| crystal | symmetry | method | remark | result |
|---|---|---|---|---|
| Hf2Pt2AlSb | I-42d | HSE06 + SOC | - | S (undoped, 600 K) -190 μV K⁻¹; S (undoped, 900 K) -192 μV K⁻¹ |
| Ge4Se3S | Pmn2_1 | HSE06 + SOC | - | undoped a-axis Seebeck coefficient at 600 K 374 μV K⁻¹; undoped a-axis Seebeck coefficient at 900 K 255 μV K⁻¹; intrinsic Seebeck coefficient along the b axis at 600 K 224 μV K⁻¹; intrinsic Seebeck coefficient along the b axis at 900 K 40 μV K⁻¹; c-axis Seebeck coefficient α_c (undoped, T = 600 K) -770 μV K⁻¹; c-axis Seebeck coefficient α_c (undoped, T = 900 K) -473 μV K⁻¹ |
| lead(II) selenide (PbSe) | P6_3mc | r2SCAN + SOC | The undoped crystal's own electrons and holes change the coefficient by 10 μV/K or more up to 10¹⁸ per cm³ at 300 K, up to 10¹⁹ at 600 K and up to 10²⁰ at 900 K, and the second set's often at heavier doping and lower temperature too. Those values, of which some even have their sign reversed, hang on the gap, and on giving electrons and holes the same relaxation time. r2SCAN usually makes a gap too narrow. HSE06 gives these bands a gap of 0.11 eV | S (undoped, 300 K) 19 μV K⁻¹; S (undoped, 600 K) -30 μV K⁻¹; S (undoped, 900 K) -39 μV K⁻¹ |
| Cd3Te2S | P3m1 | r2SCAN + SOC | The undoped crystal's own electrons and holes change the coefficient by 10 μV/K or more up to 10¹⁸ per cm³ at 600 K and up to 10¹⁹ at 900 K, and the second set's often at heavier doping and lower temperature too. Those values, of which some even have their sign reversed, hang on the gap, and on giving electrons and holes the same relaxation time. r2SCAN usually makes a gap too narrow. HSE06 gives these bands a gap of 0.70 eV | undoped a-axis Seebeck coefficient at 300 K -108 μV K⁻¹; undoped a-axis Seebeck coefficient at 600 K -74 μV K⁻¹; undoped a-axis Seebeck coefficient at 900 K -63 μV K⁻¹; c-axis Seebeck coefficient α_c (undoped, T = 300 K) -649 μV K⁻¹; c-axis Seebeck coefficient α_c (undoped, T = 600 K) -391 μV K⁻¹; c-axis Seebeck coefficient α_c (undoped, T = 900 K) -305 μV K⁻¹ |
| Cu2ZnSnTeSe3 | Cm | r2SCAN + SOC | The undoped crystal's own electrons and holes change the coefficient by 10 μV/K or more up to 10¹⁹ per cm³ at 300 K, up to 10²⁰ at 600 K and up to 10²⁰ at 900 K, and the second set's often at heavier doping and lower temperature too. Those values, of which some even have their sign reversed, hang on the overlap, and on giving electrons and holes the same relaxation time. r2SCAN can close a real gap. HSE06 gives these bands a gap of 0.48 eV | thermopower S (undoped, best-conducting direction, 300 K) 16 μV K⁻¹; thermopower S (undoped, best-conducting direction, 600 K) -5 μV K⁻¹; thermopower S (undoped, best-conducting direction, 900 K) -9 μV K⁻¹; zero-doping Seebeck coefficient at 300 K in the second most conductive principal direction -72 μV K⁻¹; zero-doping Seebeck coefficient at 600 K in the second most conductive principal direction -74 μV K⁻¹; zero-doping Seebeck coefficient at 900 K in the second most conductive principal direction -77 μV K⁻¹ |
| Ag2CdGeTe4 | I-4 | HSE06 + SOC | - | undoped a-axis Seebeck coefficient at 600 K -308 μV K⁻¹; undoped a-axis Seebeck coefficient at 900 K -166 μV K⁻¹; c-axis Seebeck coefficient α_c (undoped, T = 600 K) -255 μV K⁻¹; c-axis Seebeck coefficient α_c (undoped, T = 900 K) -66 μV K⁻¹ |
| BaAg2GeSeS3 | P1 | r2SCAN + SOC | The undoped crystal's own electrons and holes change the coefficient by 10 μV/K or more up to 10¹⁸ per cm³ at 900 K, and the second set's often at heavier doping and lower temperature too. Those values hang on the gap, and on giving electrons and holes the same relaxation time. r2SCAN usually makes a gap too narrow. HSE06 gives these bands a gap of 1.46 eV | thermopower S (undoped, best-conducting direction, 600 K) -99 μV K⁻¹; thermopower S (undoped, best-conducting direction, 900 K) -53 μV K⁻¹; zero-doping Seebeck coefficient at 600 K in the second most conductive principal direction -42 μV K⁻¹; zero-doping Seebeck coefficient at 900 K in the second most conductive principal direction -10 μV K⁻¹; intrinsic thermopower along the third most conductive direction at 600 K -272 μV K⁻¹; intrinsic thermopower along the third most conductive direction at 900 K -194 μV K⁻¹ |
| Ba3Rh(CN)3 | P6_3/m | HSE06 + SOC | - | S (undoped, 600 K) -329 μV K⁻¹; S (undoped, 900 K) -234 μV K⁻¹ |
| TaIrSi | Pnma | r2SCAN + SOC | The undoped crystal's own electrons and holes change the coefficient by 10 μV/K or more up to 10²¹ per cm³ at 300 K, up to 10²¹ at 600 K and up to 10²¹ at 900 K, and the second set's often at heavier doping and lower temperature too. Those values, of which some even have their sign reversed, hang on the overlap, and on giving electrons and holes the same relaxation time. HSE06 gives these bands no gap | c-axis Seebeck coefficient α_c (undoped, T = 300 K) 6 μV K⁻¹; c-axis Seebeck coefficient α_c (undoped, T = 600 K) 7 μV K⁻¹; c-axis Seebeck coefficient α_c (undoped, T = 900 K) 5 μV K⁻¹ |
| BaAg2SiTe3S | Cm | r2SCAN + SOC | The undoped crystal's own electrons and holes change the coefficient by 10 μV/K or more up to 10¹⁸ per cm³ at 900 K, and the second set's often at heavier doping and lower temperature too. Those values hang on the gap, and on giving electrons and holes the same relaxation time. r2SCAN usually makes a gap too narrow. HSE06 gives these bands a gap of 1.28 eV | thermopower S (undoped, best-conducting direction, 600 K) 58 μV K⁻¹; thermopower S (undoped, best-conducting direction, 900 K) -10 μV K⁻¹; zero-doping Seebeck coefficient at 600 K in the second most conductive principal direction -45 μV K⁻¹; zero-doping Seebeck coefficient at 900 K in the second most conductive principal direction -40 μV K⁻¹; intrinsic thermopower along the third most conductive direction at 600 K -45 μV K⁻¹; intrinsic thermopower along the third most conductive direction at 900 K -53 μV K⁻¹ |
| InTe2Se | P2_1/m | r2SCAN + SOC | The undoped crystal's own electrons and holes change the coefficient by 10 μV/K or more up to 10²¹ per cm³ at 300 K, up to 10²¹ at 600 K and up to 10²¹ at 900 K, and the second set's often at heavier doping and lower temperature too. Those values, of which some even have their sign reversed, hang on the overlap, and on giving electrons and holes the same relaxation time. r2SCAN can close a real gap | thermopower S (undoped, best-conducting direction, 300 K) 0 μV K⁻¹; thermopower S (undoped, best-conducting direction, 600 K) 0 μV K⁻¹; thermopower S (undoped, best-conducting direction, 900 K) 0 μV K⁻¹; zero-doping Seebeck coefficient at 300 K in the second most conductive principal direction 0 μV K⁻¹ |
| HfZrS6 | Pm | r2SCAN + SOC | - | S (undoped, 900 K) -266 μV K⁻¹ |
| thallium bismuth sulfide (TlBiS2) | R-3m | HSE06 + SOC | - | undoped a-axis Seebeck coefficient at 300 K -60 μV K⁻¹; undoped a-axis Seebeck coefficient at 600 K -49 μV K⁻¹; undoped a-axis Seebeck coefficient at 900 K -47 μV K⁻¹; c-axis Seebeck coefficient α_c (undoped, T = 300 K) -5 μV K⁻¹; c-axis Seebeck coefficient α_c (undoped, T = 600 K) -13 μV K⁻¹; c-axis Seebeck coefficient α_c (undoped, T = 900 K) -14 μV K⁻¹ |
| Ca3W2N6 | I4/mmm | r2SCAN + SOC | The undoped crystal's own electrons and holes change the coefficient by 10 μV/K or more up to 10²¹ per cm³ at 300 K, up to 10²¹ at 600 K and up to 10²¹ at 900 K, and the second set's often at heavier doping and lower temperature too. Those values hang on the overlap, and on giving electrons and holes the same relaxation time. r2SCAN can close a real gap. HSE06 gives these bands no gap | S (undoped, 300 K) 3 μV K⁻¹; S (undoped, 600 K) 5 μV K⁻¹; S (undoped, 900 K) 5 μV K⁻¹ |
| tetraindium tritelluride (In4Te3) | Pnnm | HSE06 + SOC | - | S (undoped, 300 K) -97 μV K⁻¹; S (undoped, 600 K) -82 μV K⁻¹; S (undoped, 900 K) -114 μV K⁻¹ |
| wurtzite indium(III) phosphide | P6_3mc | r2SCAN + SOC | - | undoped a-axis Seebeck coefficient at 600 K -714 μV K⁻¹; undoped a-axis Seebeck coefficient at 900 K -462 μV K⁻¹; c-axis Seebeck coefficient α_c (undoped, T = 600 K) -818 μV K⁻¹; c-axis Seebeck coefficient α_c (undoped, T = 900 K) -523 μV K⁻¹ |
| Ag9BS6 | P1 | r2SCAN + SOC | The undoped crystal's own electrons and holes change the coefficient by 10 μV/K or more up to 10¹⁸ per cm³ at 600 K and up to 10¹⁹ at 900 K, and the second set's often at heavier doping and lower temperature too. Those values, of which some even have their sign reversed, hang on the gap, and on giving electrons and holes the same relaxation time. r2SCAN usually makes a gap too narrow. HSE06 gives these bands a gap of 1.17 eV | S (undoped, 600 K) -436 μV K⁻¹; S (undoped, 900 K) -301 μV K⁻¹ |
| Sr2CdAs2 | Cmc2_1 | HSE06 + SOC | - | S (undoped, 600 K) -611 μV K⁻¹; S (undoped, 900 K) -427 μV K⁻¹ |
| PrAgPb | P6_3mc | HSE06 | - | S (undoped, 300 K) -16 μV K⁻¹; S (undoped, 600 K) -25 μV K⁻¹; S (undoped, 900 K) -28 μV K⁻¹ |
| Sn4SeS3 | Pm | r2SCAN + SOC | The undoped crystal's own electrons and holes change the coefficient by 10 μV/K or more up to 10¹⁸ per cm³ at 900 K, and the second set's often at heavier doping and lower temperature too. Those values hang on the gap, and on giving electrons and holes the same relaxation time. r2SCAN usually makes a gap too narrow. HSE06 gives these bands a gap of 0.99 eV | S (undoped, 600 K) -256 μV K⁻¹; S (undoped, 900 K) -194 μV K⁻¹ |